{"compound": "Ni2Ta4S11O", "space_group": "No. 8", "method": "GGA-PBEsol", "theoretical electronic band gap [eV]": 0.00}